First-principles data

formula & symmetry & functional & remark & result \\
\hline
Ca2TaWN5 & Cmc21 & DFT-r2SCAN & signs depend on the cell's orientation & piezoelectric charge coefficient d15 20.1 pC/N; piezoelectric charge coefficient d24 9.4 pC/N; piezoelectric charge coefficient d31 -2.6 pC/N; piezoelectric charge coefficient d32 -22.7 pC/N; piezoelectric charge coefficient d33 13.6 pC/N \\
β-Na2ThF6 & - & DFT-r2SCAN & signs depend on the cell's orientation & piezoelectric charge coefficient d11 5.0 pC/N; piezoelectric charge coefficient d14 4.7 pC/N \\
Zn$_7$P$_{10}$ & Fdd2, No. 43 & DFT-r2SCAN & signs depend on the cell's orientation & piezoelectric charge coefficient d15 -1.6 pC/N; piezoelectric charge coefficient d24 -2.7 pC/N; piezoelectric charge coefficient d31 3.6 pC/N; piezoelectric charge coefficient d32 0.2 pC/N; piezoelectric charge coefficient d33 -7.2 pC/N \\
chalcopyrite MgSnAs$_2$ & - & r2SCAN+rVV10 and r2SCAN & signs depend on the cell's orientation & piezoelectric charge coefficient d14 2.4 pC/N; piezoelectric charge coefficient d36 1.6 pC/N \\
ZnO & R3m, No. 160 & DFT-r2SCAN & signs depend on the cell's orientation & piezoelectric charge coefficient d15 -12.1 pC/N; piezoelectric charge coefficient d22 -2.6 pC/N; piezoelectric charge coefficient d31 -4.6 pC/N; piezoelectric charge coefficient d33 9.2 pC/N \\
Sr$_2$Zn$_2$O$_2$SeS & P3m1, No. 156 & DFT-r2SCAN & signs depend on the cell's orientation & piezoelectric charge coefficient d15 -12.4 pC/N; piezoelectric charge coefficient d22 0.7 pC/N; piezoelectric charge coefficient d31 -4.3 pC/N; piezoelectric charge coefficient d33 7.3 pC/N \\
Li2GeF6 & P321 & DFT-r2SCAN & signs depend on the cell's orientation & piezoelectric charge coefficient d11 1.0 pC/N; piezoelectric charge coefficient d14 -4.0 pC/N \\
Ba$_2$ScO$_3$F & I4mm, No. 107 & DFT-r2SCAN & signs depend on the cell's orientation & piezoelectric charge coefficient d15 -3.3 pC/N; piezoelectric charge coefficient d31 3.0 pC/N; piezoelectric charge coefficient d33 -11.2 pC/N \\
Mg2(AsO4)F & Cc & DFT-r2SCAN & signs depend on the cell's orientation & piezoelectric charge coefficient d31 -2.2 pC/N; piezoelectric charge coefficient d32 -0.2 pC/N; piezoelectric charge coefficient d33 0.9 pC/N; piezoelectric charge coefficient d35 2.2 pC/N \\
CoIn$_2$SnO$_6$ & R3, No. 146 & r2SCAN+U and HSE06 & signs depend on the cell's orientation & piezoelectric charge coefficient d11 -0.2 pC/N; piezoelectric charge coefficient d14 2.3 pC/N; piezoelectric charge coefficient d15 0.1 pC/N; piezoelectric charge coefficient d22 0.7 pC/N; piezoelectric charge coefficient d31 0.3 pC/N; piezoelectric charge coefficient d33 -4.5 pC/N \\
CuCdAlS3 & Cm & DFT-r2SCAN & signs depend on the cell's orientation & piezoelectric charge coefficient d31 -0.7 pC/N; piezoelectric charge coefficient d32 1.7 pC/N; piezoelectric charge coefficient d33 -0.5 pC/N; piezoelectric charge coefficient d35 -3.6 pC/N \\
Zn2GeSiN4 & P21 & DFT-r2SCAN & signs depend on the cell's orientation & piezoelectric charge coefficient d14 0.0 pC/N; piezoelectric charge coefficient d16 -3.2 pC/N; piezoelectric charge coefficient d21 -1.3 pC/N; piezoelectric charge coefficient d22 2.5 pC/N; piezoelectric charge coefficient d23 -1.4 pC/N; piezoelectric charge coefficient d25 0.2 pC/N \\
Lu$_2$Cu$_2$O$_5$ & Pna2$_1$, No. 33 & r2SCAN and HSE06 & signs depend on the cell's orientation & piezoelectric charge coefficient d15 0.0 pC/N; piezoelectric charge coefficient d24 -0.1 pC/N; piezoelectric charge coefficient d31 0.6 pC/N; piezoelectric charge coefficient d32 0.1 pC/N; piezoelectric charge coefficient d33 0.0 pC/N \\
Ge$_2$SeS & Pmc2$_1$, No. 26 & r2SCAN+rVV10 and r2SCAN & signs depend on the cell's orientation & piezoelectric charge coefficient d15 -2.4 pC/N; piezoelectric charge coefficient d24 -0.6 pC/N; piezoelectric charge coefficient d31 2.2 pC/N; piezoelectric charge coefficient d32 0.1 pC/N; piezoelectric charge coefficient d33 -11.9 pC/N \\
SrCa(CO$_3$)$_2$ & Pmc2$_1$, No. 26 & DFT-r2SCAN & signs depend on the cell's orientation & piezoelectric charge coefficient d15 6.5 pC/N; piezoelectric charge coefficient d24 3.2 pC/N; piezoelectric charge coefficient d31 2.9 pC/N; piezoelectric charge coefficient d32 2.9 pC/N; piezoelectric charge coefficient d33 -4.7 pC/N \\
Cu2MnGeS4 & Pmn21 & r2SCAN and PBEsol+U & signs depend on the cell's orientation & piezoelectric charge coefficient d15 -1.7 pC/N; piezoelectric charge coefficient d24 -2.6 pC/N; piezoelectric charge coefficient d31 -1.5 pC/N; piezoelectric charge coefficient d32 -1.6 pC/N; piezoelectric charge coefficient d33 2.7 pC/N \\
BiNiRhO$_6$ & P4$_2$nm, No. 102 & r2SCAN+U and PBEsol+U & signs depend on the cell's orientation & piezoelectric charge coefficient d15 -8.4 pC/N; piezoelectric charge coefficient d31 -1.7 pC/N; piezoelectric charge coefficient d33 2.5 pC/N \\
Al$_2$O$_3$ & Pna2$_1$, No. 33 & DFT-r2SCAN & signs depend on the cell's orientation & piezoelectric charge coefficient d15 4.1 pC/N; piezoelectric charge coefficient d24 0.6 pC/N; piezoelectric charge coefficient d31 -0.3 pC/N; piezoelectric charge coefficient d32 -2.0 pC/N; piezoelectric charge coefficient d33 3.3 pC/N \\
CaCoTeO6 & C2 & r2SCAN+U and HSE06 & signs depend on the cell's orientation & piezoelectric charge coefficient d14 -0.4 pC/N; piezoelectric charge coefficient d16 -5.1 pC/N; piezoelectric charge coefficient d21 -1.7 pC/N; piezoelectric charge coefficient d22 2.2 pC/N; piezoelectric charge coefficient d23 0.0 pC/N; piezoelectric charge coefficient d25 1.3 pC/N \\
Zn$_3$CrN$_4$ & Pmn2$_1$, No. 31 & DFT-r2SCAN & signs depend on the cell's orientation & piezoelectric charge coefficient d15 2.5 pC/N; piezoelectric charge coefficient d24 7.1 pC/N; piezoelectric charge coefficient d31 2.7 pC/N; piezoelectric charge coefficient d32 1.4 pC/N; piezoelectric charge coefficient d33 -3.7 pC/N \\
gamma-PbGe$_4$O$_9$ & - & DFT-r2SCAN & signs depend on the cell's orientation & piezoelectric charge coefficient d34 -13.8 pC/N; piezoelectric charge coefficient d36 -18.3 pC/N \\
Zn$_4$B$_6$O$_{13}$ & I$\bar{4}$3m, No. 217 & DFT-r2SCAN & signs depend on the cell's orientation & piezoelectric charge coefficient d14 -1.5 pC/N \\
La$_{15}$GdO$_{24}$ & C2, No. 5 & r2SCAN and HSE06 & signs depend on the cell's orientation & piezoelectric charge coefficient d14 -0.2 pC/N; piezoelectric charge coefficient d16 -0.4 pC/N; piezoelectric charge coefficient d21 -0.1 pC/N; piezoelectric charge coefficient d22 -0.2 pC/N; piezoelectric charge coefficient d23 -0.2 pC/N; piezoelectric charge coefficient d25 0.1 pC/N \\
VO$_2$ & P1, No. 1 & r2SCAN+U and HSE06 & signs depend on the cell's orientation & piezoelectric charge coefficient d11 -3.4 pC/N; piezoelectric charge coefficient d12 -5.0 pC/N; piezoelectric charge coefficient d13 1.9 pC/N; piezoelectric charge coefficient d14 8.6 pC/N; piezoelectric charge coefficient d15 1.4 pC/N; piezoelectric charge coefficient d16 0.6 pC/N \\